Calculated properties

Q: What does DFT-HSE06 give for Li5CSe2 [No. 71]?
A: The calculated Eg (direct) is 3.94 eV.

Q: What does HSE06@PBE give for hexagonal La2O3 [No. 164] ((0001) biaxial strain, ε = -1.2%)?
A: The calculated minimum direct energy gap is 5.817 eV.
Experimentally, La2O3 (C-form, Ia-3) has an optical gap of 5.6 eV (film, onset of strong absorption, UV absorption edge).